Calculated properties

Q: What does r2SCAN+D3(BJ) give for Ge3S5Se [Cm]?
A: The volume of the unit cell is 365.1 Å³ and the number of formula units Z is 2.